Simulation summary

crystal & symmetry & method & reflectance at 450 nm [%] & reflectance at 550 nm [%] & reflectance at 633 nm [%] & reflectance at 650 nm [%] \\
\hline
Br5 La4 S1 & C2/m, monoclinic & r²SCAN+rVV10 & 18 & 28 & 39 & 40 \\
Bi2 Ni1 Sc4 & I4/mcm, tetragonal & r2SCAN & 43 & 43 & 44 & 45 \\
Au4Zn2In & Cmcm & r2SCAN & 77 & 76 & 79 & 79 \\
N1 P1 Zr3 & Cmcm, orthorhombic & r2SCAN & 49 & 54 & 55 & 56 \\
Ca1 Ge1 Ni1 Si2 & I4mm, tetragonal & r2SCAN & 57 & 53 & 51 & 52 \\
Au1 Mg4 Sc5 & P4/mmm, tetragonal & r2SCAN & 54 & 54 & 55 & 55 \\
TaNbMoMn & F-43m & r2SCAN & 60 & 56 & 54 & 54 \\
CeAuIn & P-62m & r2SCAN & 46 & 51 & 59 & 59 \\